Simulation summary

r2SCAN+rVV10 with HSE06 band edges predicts that Pnma GeS(001) on R3m GeTe(11-20) has a band offset CBM(GeS) − CBM(GeTe) of 0.661 eV. r2SCAN+rVV10 with HSE06 band edges gives rhombohedral GeTe(11-20) on RuSb2(010) a band offset CBM(GeTe) − CBM(RuSb2) of 0.58 eV. r2SCAN+rVV10 with HSE06 band edges predicts that P3121 BiPO4(10-10) on F-43m AlSb(110) has a band offset CBM(BiPO4) − CBM(AlSb) of 0.0658 eV. r2SCAN+rVV10 with HSE06 band edges gives CuAlSe2(110) on cubic ZnS(110) (remark: this method missed its lab check) a band offset CBM(CuAlSe2) − CBM(ZnS) of -0.01 eV.